formula & space group & functional & magnetic polarization J [T] & spin polarization at the Fermi level [%] \\
\hline
Y$_5$Fe$_2$Au & I4/mcm & r²SCAN & 0.12 & -29 \\